compound & symmetry & method & result \\
\hline
trigonal TiMoS$_3$Se & #156 & DFT (LDA) & volume of the unit cell 106.6 Å³; number of atoms in the cell 6 \\
trigonal ordered Mg$_{0.75}$Zn$_{0.25}$O & #156 & DFT-PBEsol & unit cell volume (8 atoms) 95.10 Å³ \\
cubic CaAuSb & #216 & DFT-r2SCAN & cell volume V 309.6 Å³; number of atoms in the cell 12; volume per atom 25.80 Å³ \\
trigonal Ni$_5$CuIn$_9$ & #157 & HSE12s & volume of the unit cell (15 atoms) 266.4 Å³ \\
trigonal Pb$_4$Al$_2$O$_7$ & #164 & DFT-r2SCAN & volume of the conventional unit cell (Z = 1) 206.4 Å³ \\
tetragonal TiTaSb & #139 & vdW-DF3-opt1 & unit cell volume (12 atoms) 229.7 Å³ \\
trigonal PbHgF$_6$ & #149 & DFT-r2SCAN & unit cell volume 128.3 Å³; number of formula units Z 1 \\
rhombohedral (S$_{12}$)(CO$_2$) & #166 & HSE06+D3 & volume of the unit cell (hexagonal axes) 1102 Å³; number of atoms in the cell 45 \\
cubic CsPbF3 & Pm-3m & PBE+D3 & volume of the conventional unit cell (Z = 1) 116.1 Å³ \\
ZrHf5C5N & Cm & DFT-PBEsol & volume of the conventional unit cell 293.6 Å³; number of atoms in the cell 24 \\
tetragonal Ni$_2$PdSb & #139 & DFT-r2SCAN & cell volume 221.6 Å³; number of atoms in the cell 16 \\
Ba4PtSb2 & I-42d & r2SCAN+rVV10 & cell volume (28 atoms) 1058 Å³; volume per atom 37.80 Å³ \\
monoclinic Al$_3$SbTe$_2$Se & #7 & r2SCAN+rVV10 & cell volume V 419.4 Å³; number of formula units Z 2 \\
tetragonal TaSi$_3$Ge$_4$ & #115 & PW91 & cell volume 185.0 Å³; number of formula units Z 1; volume per atom 23.13 Å³ \\
RbNbS3 & Cmc21 & r2SCAN+rVV10 & unit cell volume (20 atoms) 515.2 Å³ \\
rhombohedral Al$_2$O$_3$ & #160 & DFT-r2SCAN & volume of the conventional unit cell (hexagonal axes, 15 atoms) 135.4 Å³ \\
tetragonal HfWTe & #129 & DFT-r2SCAN & volume of the unit cell 147.7 Å³; number of formula units Z 2 \\
monoclinic AlB$_2$N$_3$ & #8 & rev-vdW-DF2 & cell volume 221.3 Å³; number of formula units Z 4 \\
orthorhombic Cs$_2$SnBr$_2$Cl$_2$I$_2$ & #69 & r2SCAN+D3(BJ)-ATM+SOC & cell volume V 1347 Å³; number of atoms in the cell 36 \\
YV2Al4 & I4/mmm & DFT-r2SCAN & cell volume 233.9 Å³; number of atoms in the cell 14; volume per atom 16.71 Å³ \\
cubic MgPt$_2$ & #227 & DFT-r2SCAN & cell volume V 413.0 Å³; number of formula units Z 8 \\
tetragonal Ta$_3$Au & #99 & DFT-r2SCAN & volume of the unit cell (12 atoms) 213.4 Å³ \\
cubic Co$_3$O$_4$ & #227 & DFT-r2SCAN & cell volume (56 atoms) 520.8 Å³ \\
orthorhombic HVO$_2$ & #63 & PET-OMat-S (machine-learned potential) & unit-cell volume (Z = 4) 147.5 Å³ \\